Simulation summary

Li2GeO3 (Cmc21) by DFT-r2SCAN → phonon contribution to the Helmholtz free energy (T = 50 K) 78 meV per atom, phonon contribution to the Helmholtz free energy (T = 100 K) 77 meV per atom, phonon contribution to the Helmholtz free energy (T = 200 K) 71 meV per atom, phonon contribution to the Helmholtz free energy (T = 298 K) 58 meV per atom, phonon contribution to the Helmholtz free energy (T = 600 K) -14 meV per atom, phonon contribution to the Helmholtz free energy (T = 1000 K) -164 meV per atom
NaAgN2O4 (Fdd2, No. 43) by DFT-r2SCAN → phonon contribution to the Helmholtz free energy (T = 50 K) 75 meV per atom, phonon contribution to the Helmholtz free energy (T = 100 K) 71 meV per atom, phonon contribution to the Helmholtz free energy (T = 200 K) 54 meV per atom, phonon contribution to the Helmholtz free energy (T = 298 K) 29 meV per atom, phonon contribution to the Helmholtz free energy (T = 600 K) -84 meV per atom, phonon contribution to the Helmholtz free energy (T = 1000 K) -285 meV per atom
Cu2Sb-type MnAlGe (P4/nmm) by DFT-r2SCAN → phonon contribution to the Helmholtz free energy (T = 50 K) 40 meV per atom, phonon contribution to the Helmholtz free energy (T = 100 K) 38 meV per atom, phonon contribution to the Helmholtz free energy (T = 200 K) 25 meV per atom, phonon contribution to the Helmholtz free energy (T = 298 K) 2 meV per atom, phonon contribution to the Helmholtz free energy (T = 600 K) -110 meV per atom, phonon contribution to the Helmholtz free energy (T = 1000 K) -318 meV per atom
BiCuOSe (P4/nmm) by DFT-r2SCAN → phonon contribution to the Helmholtz free energy (T = 50 K) 30 meV per atom, phonon contribution to the Helmholtz free energy (T = 100 K) 24 meV per atom, phonon contribution to the Helmholtz free energy (T = 200 K) 0.0 meV per atom, phonon contribution to the Helmholtz free energy (T = 298 K) -34 meV per atom, phonon contribution to the Helmholtz free energy (T = 600 K) -181 meV per atom, phonon contribution to the Helmholtz free energy (T = 1000 K) -436 meV per atom
Y2Ag2SeS3 (Cm) by DFT-r2SCAN → phonon contribution to the Helmholtz free energy (T = 50 K) 28 meV per atom, phonon contribution to the Helmholtz free energy (T = 100 K) 22 meV per atom, phonon contribution to the Helmholtz free energy (T = 200 K) 0.0 meV per atom, phonon contribution to the Helmholtz free energy (T = 298 K) -34 meV per atom, phonon contribution to the Helmholtz free energy (T = 600 K) -180 meV per atom, phonon contribution to the Helmholtz free energy (T = 1000 K) -433 meV per atom
Ag4CsCl7 (Immm, No. 71) by r²SCAN+rVV10 → phonon contribution to the Helmholtz free energy (T = 50 K) 20 meV per atom, phonon contribution to the Helmholtz free energy (T = 100 K) 13 meV per atom, phonon contribution to the Helmholtz free energy (T = 200 K) -15 meV per atom, phonon contribution to the Helmholtz free energy (T = 298 K) -55 meV per atom, phonon contribution to the Helmholtz free energy (T = 600 K) -221 meV per atom, phonon contribution to the Helmholtz free energy (T = 1000 K) -502 meV per atom
ScNH3Cl3 (P-1, No. 2) by r²SCAN+rVV10 → phonon contribution to the Helmholtz free energy (T = 50 K) 147 meV per atom, phonon contribution to the Helmholtz free energy (T = 100 K) 144 meV per atom, phonon contribution to the Helmholtz free energy (T = 200 K) 131 meV per atom, phonon contribution to the Helmholtz free energy (T = 298 K) 111 meV per atom, phonon contribution to the Helmholtz free energy (T = 600 K) 19 meV per atom, phonon contribution to the Helmholtz free energy (T = 1000 K) -150 meV per atom
TlPb2Cl5 (P21/c) by r²SCAN+rVV10 → phonon contribution to the Helmholtz free energy (T = 50 K) 18 meV per atom, phonon contribution to the Helmholtz free energy (T = 100 K) 9 meV per atom, phonon contribution to the Helmholtz free energy (T = 200 K) -22 meV per atom, phonon contribution to the Helmholtz free energy (T = 298 K) -65 meV per atom, phonon contribution to the Helmholtz free energy (T = 600 K) -241 meV per atom, phonon contribution to the Helmholtz free energy (T = 1000 K) -534 meV per atom
HfVO4 (C2/m) by r²SCAN+U → phonon contribution to the Helmholtz free energy (T = 50 K) 70 meV per atom, phonon contribution to the Helmholtz free energy (T = 100 K) 69 meV per atom, phonon contribution to the Helmholtz free energy (T = 200 K) 60 meV per atom, phonon contribution to the Helmholtz free energy (T = 298 K) 45 meV per atom, phonon contribution to the Helmholtz free energy (T = 600 K) -39 meV per atom, phonon contribution to the Helmholtz free energy (T = 1000 K) -204 meV per atom
Zn7CaO8 (P3m1, No. 156) by DFT-r2SCAN → phonon contribution to the Helmholtz free energy (T = 50 K) 58 meV per atom, phonon contribution to the Helmholtz free energy (T = 100 K) 56 meV per atom, phonon contribution to the Helmholtz free energy (T = 200 K) 45 meV per atom, phonon contribution to the Helmholtz free energy (T = 298 K) 26 meV per atom, phonon contribution to the Helmholtz free energy (T = 600 K) -70 meV per atom, phonon contribution to the Helmholtz free energy (T = 1000 K) -254 meV per atom
tetragonal inverse spinel SnMg2O4 by DFT-r2SCAN → phonon contribution to the Helmholtz free energy (T = 50 K) 72 meV per atom, phonon contribution to the Helmholtz free energy (T = 100 K) 72 meV per atom, phonon contribution to the Helmholtz free energy (T = 200 K) 66 meV per atom, phonon contribution to the Helmholtz free energy (T = 298 K) 53 meV per atom, phonon contribution to the Helmholtz free energy (T = 600 K) -21 meV per atom, phonon contribution to the Helmholtz free energy (T = 1000 K) -174 meV per atom
GeSi2Se6 (C2/c) by r²SCAN+rVV10 → phonon contribution to the Helmholtz free energy (T = 50 K) 35 meV per atom, phonon contribution to the Helmholtz free energy (T = 100 K) 30 meV per atom, phonon contribution to the Helmholtz free energy (T = 200 K) 9 meV per atom, phonon contribution to the Helmholtz free energy (T = 298 K) -22 meV per atom, phonon contribution to the Helmholtz free energy (T = 600 K) -159 meV per atom, phonon contribution to the Helmholtz free energy (T = 1000 K) -398 meV per atom
TiDyO3Cl (C2/m, No. 12) by DFT-r2SCAN → phonon contribution to the Helmholtz free energy (T = 50 K) 60 meV per atom, phonon contribution to the Helmholtz free energy (T = 100 K) 58 meV per atom, phonon contribution to the Helmholtz free energy (T = 200 K) 47 meV per atom, phonon contribution to the Helmholtz free energy (T = 298 K) 28 meV per atom, phonon contribution to the Helmholtz free energy (T = 600 K) -68 meV per atom, phonon contribution to the Helmholtz free energy (T = 1000 K) -250 meV per atom
claudetite (As2O3) (P21/c) by r²SCAN+rVV10 → phonon contribution to the Helmholtz free energy (T = 50 K) 66 meV per atom, phonon contribution to the Helmholtz free energy (T = 100 K) 63 meV per atom, phonon contribution to the Helmholtz free energy (T = 200 K) 51 meV per atom, phonon contribution to the Helmholtz free energy (T = 298 K) 31 meV per atom, phonon contribution to the Helmholtz free energy (T = 600 K) -65 meV per atom, phonon contribution to the Helmholtz free energy (T = 1000 K) -247 meV per atom
TiAl3-type Pd3Ta by DFT-r2SCAN → phonon contribution to the Helmholtz free energy (T = 50 K) 26 meV per atom, phonon contribution to the Helmholtz free energy (T = 100 K) 22 meV per atom, phonon contribution to the Helmholtz free energy (T = 200 K) 2 meV per atom, phonon contribution to the Helmholtz free energy (T = 298 K) -30 meV per atom, phonon contribution to the Helmholtz free energy (T = 600 K) -172 meV per atom, phonon contribution to the Helmholtz free energy (T = 1000 K) -419 meV per atom
AgCuF4 (P21/c) by DFT-r2SCAN → phonon contribution to the Helmholtz free energy (T = 50 K) 44 meV per atom, phonon contribution to the Helmholtz free energy (T = 100 K) 41 meV per atom, phonon contribution to the Helmholtz free energy (T = 200 K) 26 meV per atom, phonon contribution to the Helmholtz free energy (T = 298 K) 1 meV per atom, phonon contribution to the Helmholtz free energy (T = 600 K) -114 meV per atom, phonon contribution to the Helmholtz free energy (T = 1000 K) -326 meV per atom